First-principles data

r2SCAN+rVV10 predicts that La$_3$Ac$_2$Ni$_6$Si$_6$ (I4/mmm, #139) has a volumetric mass density of 7.05 g cm⁻³, a ΔE vs. competing phases of 43 meV/atom, a crystal binding energy relative to isolated atoms of 5.33 eV/atom and a total DOS at the Fermi energy of 0.71 per eV per atom. r²SCAN predicts that Os$_2$Ir$_3$Be$_4$ (I4/mmm, #139) has a volumetric mass density of 16.37 g cm⁻³, a crystal binding energy relative to isolated atoms of 6.32 eV/atom and a total DOS at the Fermi energy of 0.43 per eV per atom. r²SCAN gives chromium monoboride (Cmcm, #63) a volumetric mass density of 6.31 g cm⁻³, a ΔE vs. competing phases of 8 meV/atom and a crystal binding energy relative to isolated atoms of 5.25 eV/atom. Experimentally, it has a density of 6.05 g/cm³ (orthorhombic (ξ), pycnometry). GGA-PBE predicts that SrAc3 (Pm-3m) has a volumetric mass density of 6.86 g cm⁻³, a ΔE vs. competing phases of 50 meV/atom, a crystal binding energy relative to isolated atoms of 3.11 eV/atom and a total DOS at the Fermi energy of 1.44 per eV per atom. r²SCAN predicts that RbGaH2 (Pnma) has a volumetric mass density of 3.27 g cm⁻³, a ΔE vs. competing phases of 10 meV/atom and a crystal binding energy relative to isolated atoms of 2.36 eV/atom. r2SCAN+rVV10 gives Sc(OH)$_2$Br (C2/c, #15) a volumetric mass density of 3.00 g cm⁻³ and a crystal binding energy relative to isolated atoms of 4.73 eV/atom. r²SCAN gives Mn3CoRh2As3 (Amm2) a volumetric mass density of 8.35 g cm⁻³, a ΔE vs. competing phases of 14 meV/atom, a crystal binding energy relative to isolated atoms of 4.21 eV/atom and a total DOS at the Fermi energy of 0.57 per eV per atom. r2SCAN+D4 gives IrTeCl (P3m1, #156) a volumetric mass density of 8.18 g cm⁻³ and a ΔE vs. competing phases of 56 meV/atom. r²SCAN gives ilmenite-type manganese metastannate a volumetric mass density of 6.12 g cm⁻³, a ΔE vs. competing phases of 33 meV/atom and a crystal binding energy relative to isolated atoms of 4.88 eV/atom. r²SCAN predicts that Cs2NiSbAs (P21/m) has a volumetric mass density of 4.92 g cm⁻³, a ΔE vs. competing phases of 37 meV/atom and a crystal binding energy relative to isolated atoms of 2.79 eV/atom. r2SCAN+U gives MgMnF3 (Pm-3m) a volumetric mass density of 3.53 g cm⁻³ and a ΔE vs. competing phases of 469 meV/atom. r2SCAN+rVV10 gives TaI$_2$Cl$_2$ (Immm, #71) a volumetric mass density of 5.57 g cm⁻³, a ΔE vs. competing phases of -18 meV/atom and a crystal binding energy relative to isolated atoms of 3.89 eV/atom. r²SCAN gives Zn4BAsO4 (I-4) a volumetric mass density of 5.78 g cm⁻³, a ΔE vs. competing phases of 201 meV/atom and a crystal binding energy relative to isolated atoms of 3.97 eV/atom. r²SCAN predicts that melilite-type strontium magnesium disilicate has a volumetric mass density of 3.68 g cm⁻³, a ΔE vs. competing phases of -18 meV/atom and a crystal binding energy relative to isolated atoms of 6.12 eV/atom. r2SCAN+rVV10 predicts that PaSiAs (I4/mmm, #139) has a volumetric mass density of 8.86 g cm⁻³, a ΔE vs. competing phases of 20 meV/atom, a crystal binding energy relative to isolated atoms of 5.72 eV/atom and a total DOS at the Fermi energy of 0.53 per eV per atom. r²SCAN predicts that K$_2$MgH$_4$ (I4/mmm, #139) has a volumetric mass density of 1.63 g cm⁻³, a ΔE vs. competing phases of -6 meV/atom and a crystal binding energy relative to isolated atoms of 2.17 eV/atom.